First-principles data

Q: What does r2SCAN meta-GGA give for Mg$_{4}$PtCu (I422, No. 97)?
A: The energy above hull is 23 meV/atom, the cohesive energy is 3.16 eV/atom, the states at Fermi level is 0.36 per eV per atom, the unenhanced Sommerfeld coefficient is 5.04 mJ/(mol K²), the density is 5.42 g/cm³ and the formation energy with spin-orbit coupling is -0.418 eV/atom.

Task: estimate the r2SCAN+rVV10 result for TlScSe$_{2}$ (R-3m, No. 166).
Answer: isochoric heat capacity (50 K) 45.2 J/(mol K), isochoric heat capacity (100 K) 74.8 J/(mol K), isochoric heat capacity (200 K) 92.0 J/(mol K), isochoric heat capacity (298 K) 96.0 J/(mol K), isochoric heat capacity (600 K) 98.8 J/(mol K) and isochoric heat capacity (1000 K) 99.6 J/(mol K)

Q: What does PET-MAD, harmonic, at constant volume, on a structure that the potential relaxed and DFT didn't give for In$_{2}$SiO$_{5}$ (C2/c, No. 15)?
A: The harmonic heat capacity at 298 K by a learned potential is 143.2 J/(mol K).

Task: estimate the r2SCAN meta-GGA result for CaNiGe$_{2}$ (Cmcm, No. 63).
Answer: specific heat at 300 K 0.399 J/(g K) and electrons part of heat capacity 1.2 J/(mol K)

Q: What does PBEsol+DMFT give for Ti5S2Se4Te4 (P3m1)?
A: The electronic heat capacity coefficient γ is 15.52 mJ/(mol K²).

Q: What does r2SCAN meta-GGA give for CrNi$_{12}$Al$_{3}$ (P4/mmm, No. 123)?
A: The energy above hull is 2 meV/atom, the cohesive energy is 4.70 eV/atom, the states at Fermi level is 0.67 per eV per atom, the unenhanced Sommerfeld coefficient is 25.3 mJ/(mol K²) and the density is 7.95 g/cm³.

Task: estimate the r2SCAN meta-GGA result for TiW (I4/mmm, No. 139).
Answer: energy above hull 75 meV/atom, cohesive energy 6.30 eV/atom, states at Fermi level 1.32 per eV per atom, unenhanced Sommerfeld coefficient 6.24 mJ/(mol K²), density 11.92 g/cm³ and formation energy with spin-orbit coupling 0.029 eV/atom

Task: estimate the r2SCAN meta-GGA result for skutterudite EuFe$_{4}$Sb$_{12}$.
Answer: isochoric heat capacity (50 K) 153 J/(mol K), isochoric heat capacity (100 K) 298 J/(mol K), isochoric heat capacity (200 K) 382 J/(mol K), isochoric heat capacity (298 K) 405 J/(mol K), isochoric heat capacity (600 K) 418 J/(mol K) and isochoric heat capacity (1000 K) 422 J/(mol K)

Task: estimate the r2SCAN meta-GGA result for Zr$_{4}$C$_{2}$Bi (R-3m, No. 166).
Answer: energy above hull 95 meV/atom, cohesive energy 6.46 eV/atom, states at Fermi level 0.43 per eV per atom, unenhanced Sommerfeld coefficient 7.14 mJ/(mol K²), density 7.75 g/cm³ and formation energy with spin-orbit coupling -0.698 eV/atom

Task: estimate the r2SCAN meta-GGA result for Ba2ZnB6O12 (P-1).
Answer: isochoric heat capacity (50 K) 74 J/(mol K), isochoric heat capacity (100 K) 153 J/(mol K), isochoric heat capacity (200 K) 248 J/(mol K), isochoric heat capacity (298 K) 313 J/(mol K), isochoric heat capacity (600 K) 428 J/(mol K) and isochoric heat capacity (1000 K) 481 J/(mol K)

Q: What does PBEsol+DMFT give for CaCuO2 (P4/mmm) (+1.5% uniaxial strain along [110], other dimensions held)?
A: The electronic heat capacity coefficient γ is 3.936 mJ/(mol K²).

Task: estimate the r2SCAN meta-GGA result for Ta$_{3}$Nb$_{13}$ (Amm2, No. 38).
Answer: energy above hull 0.0 meV/atom, cohesive energy 6.72 eV/atom, states at Fermi level 1.35 per eV per atom, unenhanced Sommerfeld coefficient 50.9 mJ/(mol K²), density 10.08 g/cm³ and formation energy with spin-orbit coupling -0.004 eV/atom

Q: What does r2SCAN+rVV10 give for MnN$_{4}$H$_{8}$Cl$_{2}$ (C2/m, No. 12)?
A: The vibrational entropy (50 K) is 21 J/(mol K), the vibrational entropy (100 K) is 66 J/(mol K), the vibrational entropy (200 K) is 148 J/(mol K), the vibrational entropy (298 K) is 212 J/(mol K), the vibrational entropy (600 K) is 354 J/(mol K) and the vibrational entropy (1000 K) is 489 J/(mol K).

Q: What does r2SCAN meta-GGA give for Sr$_{2}$Os$_{3}$B$_{5}$ (C2, No. 5)?
A: The energy above hull is 0.0 meV/atom, the cohesive energy is 6.27 eV/atom, the states at Fermi level is 0.34 per eV per atom, the unenhanced Sommerfeld coefficient is 7.9 mJ/(mol K²), the density is 9.08 g/cm³ and the formation energy with spin-orbit coupling is -0.372 eV/atom.

Q: What does r2SCAN+rVV10 give for NaAg$_{2}$TeCl$_{8}$ (P2/m, No. 10)?
A: The energy above hull is 50 meV/atom, the cohesive energy is 2.61 eV/atom, the states at Fermi level is 0.22 per eV per atom, the unenhanced Sommerfeld coefficient is 6.1 mJ/(mol K²), the density is 3.57 g/cm³ and the formation energy with spin-orbit coupling is -0.904 eV/atom.

Q: What does GGA-PBEsol give for MoNi$_{3}$ (Pm-3n, No. 223)?
A: The lowest optical phonon at the zone centre (negative if imaginary) is 107.9 cm⁻¹, the mean linear thermal expansion coefficient at 300 K is 9.377 10⁻⁶/K, the mean Grüneisen parameter at 300 K is 2.160, the heat capacity at constant pressure at 300 K is 93.72 J/(mol K) and the entropy at 298.15 K is 124.92 J/(mol K).

Task: estimate the r2SCAN meta-GGA result for HfAsTe (Immm, No. 71).
Answer: energy above hull 22 meV/atom, cohesive energy 4.73 eV/atom, states at Fermi level 0.12 per eV per atom, unenhanced Sommerfeld coefficient 0.84 mJ/(mol K²), density 9.37 g/cm³ and formation energy with spin-orbit coupling -0.892 eV/atom

Q: What does r2SCAN+rVV10 give for MgIn$_{2}$Bi (P4/mmm, No. 123)?
A: The energy above hull is 92 meV/atom, the cohesive energy is 2.46 eV/atom, the states at Fermi level is 0.36 per eV per atom, the unenhanced Sommerfeld coefficient is 3.36 mJ/(mol K²), the density is 7.34 g/cm³ and the formation energy with spin-orbit coupling is -0.038 eV/atom.

Q: What does PBEsol+DMFT give for the (100) surface of CoPt2Ni4 (C2/m) (8.4 Å film)?
A: The electronic heat capacity coefficient γ is 195.23 mJ/(mol K²).

Task: estimate the r2SCAN meta-GGA result for amorphous Zr66.7Ni33.3 (remark: a learned potential made the glass).
Answer: vibrational entropy at 300 K 4.58 k_B per atom and zero-point energy 25.8 meV/atom

Q: What does r2SCAN meta-GGA give for Sc$_{2}$Ni$_{5}$AlB$_{2}$ (P4/mbm, No. 127)?
A: The energy above hull is 52 meV/atom, the cohesive energy is 5.29 eV/atom, the states at Fermi level is 0.70 per eV per atom, the unenhanced Sommerfeld coefficient is 16.4 mJ/(mol K²) and the density is 6.23 g/cm³.

Task: estimate the r2SCAN+U result for SrNi2V2O8 (R-3).
Answer: isochoric heat capacity (50 K) 43 J/(mol K), isochoric heat capacity (100 K) 109 J/(mol K), isochoric heat capacity (200 K) 198 J/(mol K), isochoric heat capacity (298 K) 243 J/(mol K), isochoric heat capacity (600 K) 296 J/(mol K) and isochoric heat capacity (1000 K) 313 J/(mol K)

Task: estimate the PBEsol+DMFT result for Pt3Rh (Pm-3m).
Answer: electronic heat capacity coefficient γ 20.628 mJ/(mol K²)

Q: What does r2SCAN meta-GGA give for Y5Co2Si (I4/mcm)?
A: The energy above hull is 52 meV/atom, the cohesive energy is 4.61 eV/atom, the states at Fermi level is 0.62 per eV per atom, the unenhanced Sommerfeld coefficient is 11.76 mJ/(mol K²) and the density is 5.20 g/cm³.

Q: What does PBEsol+DMFT give for Ta$_{5}$Mo (P4/mmm, No. 123)?
A: The electronic heat capacity coefficient γ is 17.064 mJ/(mol K²).

Q: What does r2SCAN meta-GGA give for ScPd$_{5}$Pt$_{6}$ (Immm, No. 71)?
A: The energy above hull is 24 meV/atom, the cohesive energy is 5.26 eV/atom, the states at Fermi level is 1.30 per eV per atom, the unenhanced Sommerfeld coefficient is 36.7 mJ/(mol K²), the density is 15.8 g/cm³ and the formation energy with spin-orbit coupling is -0.367 eV/atom.

Q: What does r2SCAN+rVV10 give for Cs$_{2}$PtI$_{6}$ (Fm-3m, No. 225)?
A: The vibrational entropy (50 K) is 125.1 J/(mol K), the vibrational entropy (100 K) is 247.5 J/(mol K), the vibrational entropy (200 K) is 392.4 J/(mol K), the vibrational entropy (298 K) is 479.7 J/(mol K), the vibrational entropy (600 K) is 635.4 J/(mol K) and the vibrational entropy (1000 K) is 749.7 J/(mol K).

Q: What does r2SCAN meta-GGA give for Ca$_{2}$Ir$_{4}$ZnGe$_{3}$ (P-4m2, No. 115)?
A: The energy above hull is 0.0 meV/atom, the cohesive energy is 5.25 eV/atom, the states at Fermi level is 0.33 per eV per atom, the unenhanced Sommerfeld coefficient is 7.8 mJ/(mol K²), the density is 10.54 g/cm³ and the formation energy with spin-orbit coupling is -0.646 eV/atom.

Q: What does r2SCAN meta-GGA give for Mg$_{2}$CoGe$_{2}$ (C2/m, No. 12)?
A: The energy above hull is 68 meV/atom, the cohesive energy is 3.37 eV/atom, the states at Fermi level is 0.35 per eV per atom, the unenhanced Sommerfeld coefficient is 4.10 mJ/(mol K²) and the density is 5.02 g/cm³.

Task: estimate the r2SCAN meta-GGA result for Sc2Hf3N4 (P-3m1).
Answer: vibrational entropy (50 K) 9.9 J/(mol K), vibrational entropy (100 K) 44.1 J/(mol K), vibrational entropy (200 K) 118.8 J/(mol K), vibrational entropy (298 K) 182.7 J/(mol K), vibrational entropy (600 K) 321.3 J/(mol K) and vibrational entropy (1000 K) 431.1 J/(mol K)

Q: What does r2SCAN meta-GGA give for Pd6Ag2Sn (C2/m)?
A: The energy above hull is 30 meV/atom, the cohesive energy is 3.97 eV/atom, the states at Fermi level is 0.36 per eV per atom, the unenhanced Sommerfeld coefficient is 7.56 mJ/(mol K²), the density is 11.22 g/cm³ and the formation energy with spin-orbit coupling is -0.230 eV/atom.

Q: What does PBEsol+DMFT give for TiFeSb (P63mc)?
A: The electronic heat capacity coefficient γ is 14.601 mJ/(mol K²).